Simulation summary

At the r²SCAN with HSE06 band edges level, a Si vacancy in alpha-spodumene (AlLiO6Si2) (at the chemical potential limit most favorable to the defect) (remark: further charges may be stable) shows an E_f(q = +3, EF = E_VBM) of 2.65 eV, an E_f(q = +2, EF = E_VBM) of 3.50 eV, an E_f(q = +1, EF = E_VBM) of 4.87 eV, an E_f(q = 0, EF = E_VBM) of 7.02 eV and an E_f(q = -1, EF = E_VBM) of 9.70 eV.
At the r²SCAN with HSE06 band edges level, Sn on the Bi site in BiO6SbSn (space group P-31c, no. 163) (at the chemical potential limit most favorable to the defect) (remark: further charges may be stable) shows an E_f(q = 0, EF = E_VBM) of 1.95 eV and an E_f(q = -1, EF = E_VBM) of 3.88 eV.
According to r²SCAN+rVV10 with HSE06 band edges, a Sn atom occupying an In lattice site in AsInS3 (space group Pnma, no. 62) (at the chemical potential limit most favorable to the defect) has an E_f(q = +1, EF = E_VBM) of -1.14 eV and an E_f(q = 0, EF = E_VBM) of 0.50 eV.
According to r²SCAN+rVV10 with HSE06 band edges, a Nb vacancy in Nb2Se9 (space group P-1, no. 2) (most favourable growth environment for this defect, position 2i, (x, y, z) = (0.41, 0.4, 0.36)) (remark: further charges may be stable) has an E_f(q = 0, EF = E_VBM) of 1.47 eV, an E_f(q = -1, EF = E_VBM) of 2.17 eV, an E_f(q = -2, EF = E_VBM) of 3.56 eV and an E_f(q = -3, EF = E_VBM) of 4.36 eV.
According to r²SCAN with HSE06 band edges, O vacancy in BaHfSi3O9 (space group P-6c2) (site 6k at 0.42 0.28 0.25, in the growth that favours it most) has an E_f(q = +2, EF = E_VBM) of -4.07 eV, an E_f(q = +1, EF = E_VBM) of -1.11 eV, an E_f(q = 0, EF = E_VBM) of 1.21 eV, an E_f(q = -1, EF = E_VBM) of 7.31 eV and an E_f(q = -2, EF = E_VBM) of 14.02 eV.
According to r²SCAN with HSE06 band edges, a F atom occupying an O lattice site in YAP (AlO3Y) (8d site (0.21, 0.54, 0.71), growth conditions most favorable to the defect) has an E_f(q = +1, EF = E_VBM) of -3.60 eV, an E_f(q = 0, EF = E_VBM) of 2.90 eV and an E_f(q = -1, EF = E_VBM) of 10.06 eV.
At the r²SCAN with HSE06 band edges level, O vacancy in MgSnO3 (space group R3c) (in the growth that favours it most) (remark: further charges may be stable) shows an E_f(q = +2, EF = E_VBM) of -3.52 eV, an E_f(q = +1, EF = E_VBM) of -0.93 eV and an E_f(q = 0, EF = E_VBM) of 1.93 eV.
According to r²SCAN with HSE06 band edges, an O atom occupying a F lattice site in F6NiSr (space group R-3m, no. 166) (at the chemical potential limit most favorable to the defect) has an E_f(q = +1, EF = E_VBM) of 1.68 eV and an E_f(q = 0, EF = E_VBM) of 2.80 eV.
According to r²SCAN with HSE06 band edges, a S atom occupying a N lattice site in zinc-blende AlN (at the chemical potential limit most favorable to the defect) has an E_f(q = +1, EF = E_VBM) of -1.78 eV and an E_f(q = 0, EF = E_VBM) of 2.69 eV.
According to r²SCAN+rVV10 with HSE06 band edges, a C atom occupying an As lattice site in monoclinic AsSi (space group C2/m, no. 12) (most favourable growth environment for this defect, position 4i, (x, y, z) = (0.33, 0, 0.33)) has an E_f(q = +1, EF = E_VBM) of 2.77 eV, an E_f(q = 0, EF = E_VBM) of 2.20 eV and an E_f(q = -1, EF = E_VBM) of 2.58 eV.
At the r²SCAN+rVV10 with HSE06 band edges level, a Na vacancy in CsNaTe (space group P4/nmm, no. 129) (at the chemical potential limit most favorable to the defect) (remark: further charges may be stable) shows an E_f(q = 0, EF = E_VBM) of 1.02 eV and an E_f(q = -1, EF = E_VBM) of 1.79 eV.
According to r²SCAN with HSE06 band edges, Ag vacancy in AgAuO2 (space group P21/c) (in equilibrium with the phases into which the crystal would decompose) has an E_f(q = 0, EF = E_VBM) of 1.76 eV and an E_f(q = -1, EF = E_VBM) of 1.88 eV.
According to r²SCAN with HSE06 band edges, a Si atom occupying a Sb lattice site in O6SbSr2Y (space group P21/c, no. 14) (at the chemical potential limit most favorable to the defect) (remark: further charges may be stable) has an E_f(q = 0, EF = E_VBM) of 3.16 eV and an E_f(q = -1, EF = E_VBM) of 4.81 eV.
At the r²SCAN with HSE06 band edges level, Be on Zn's site in Zn2BeO3 (space group Imm2) (in the growth that favours it most) shows an E_f(q = +2, EF = E_VBM) of 1.17 eV and an E_f(q = 0, EF = E_VBM) of 0.35 eV.
According to r²SCAN with HSE06 band edges, a Cl atom occupying an O lattice site in Bi2O9Se3 (space group P21/c, no. 14) (4e (0.06, 0.05, 0.43), under optimal growth conditions for forming this defect) has an E_f(q = +1, EF = E_VBM) of -1.06 eV, an E_f(q = 0, EF = E_VBM) of 1.47 eV and an E_f(q = -1, EF = E_VBM) of 4.41 eV.
According to r²SCAN+rVV10 with HSE06 band edges, a F atom occupying a Cl lattice site in C21H14BrClN2 (space group P-1, no. 2) (at the chemical potentials of the host's decomposition phases) has an E_f(q = 0, EF = E_VBM) of -0.07 eV.
According to r²SCAN+rVV10 with HSE06 band edges, a Br vacancy in C14H14BrNO5 (space group P21, no. 4) (at the chemical potentials of the host's decomposition phases) has an E_f(q = 0, EF = E_VBM) of 1.38 eV.
According to r²SCAN with HSE06 band edges, Zn vacancy in Ag2ZnSnS4 (space group I-42m) (in the growth that favours it most) (remark: further charges may be stable) has an E_f(q = +2, EF = E_VBM) of 2.32 eV, an E_f(q = -1, EF = E_VBM) of 1.86 eV and an E_f(q = -2, EF = E_VBM) of 2.78 eV.
At the r²SCAN+rVV10 with HSE06 band edges level, P on N's site in C6H4Ag2N8 (space group Pna21) (site 4a at 0.15 0.28 0.47, in equilibrium with the phases into which the crystal would decompose) shows an E_f(q = +2, EF = E_VBM) of 0.45 eV, an E_f(q = +1, EF = E_VBM) of 0.39 eV and an E_f(q = 0, EF = E_VBM) of 1.16 eV.
At the r²SCAN with HSE06 band edges level, an Al atom occupying a Ge lattice site in AgCuGeHgS4 (space group I-4, no. 82) (at the chemical potential limit most favorable to the defect) shows an E_f(q = +1, EF = E_VBM) of 1.57 eV, an E_f(q = 0, EF = E_VBM) of 1.14 eV and an E_f(q = -1, EF = E_VBM) of 1.19 eV.
According to r²SCAN with HSE06 band edges, O vacancy in Fr2ZrW3O12 (space group C2) (site 4c at 0.13 0.69 0.69, in the growth that favours it most) (remark: further charges may be stable) has an E_f(q = +2, EF = E_VBM) of -5.69 eV and an E_f(q = +1, EF = E_VBM) of -2.18 eV.
At the r²SCAN with HSE06 band edges level, a Zr vacancy in Ba2O16Zr7 (space group R-3, no. 148) (18f position, fractional coordinates 0.0, 0.37, 0.88, synthesis conditions most favouring the defect) shows an E_f(q = -4, EF = E_VBM) of 13.68 eV.
According to r²SCAN with HSE06 band edges, a Li vacancy in Br4Li2Mg (space group Cmmm, no. 65) (at the chemical potential limit most favorable to the defect) (remark: further charges may be stable) has an E_f(q = +1, EF = E_VBM) of 1.73 eV, an E_f(q = 0, EF = E_VBM) of 1.43 eV and an E_f(q = -1, EF = E_VBM) of 2.83 eV.
At the r²SCAN+rVV10 with HSE06 band edges level, a Se atom occupying an As lattice site in AsBaLi (space group P-6m2, no. 187) (at the chemical potential limit most favorable to the defect) shows an E_f(q = +1, EF = E_VBM) of -0.69 eV and an E_f(q = 0, EF = E_VBM) of 0.52 eV.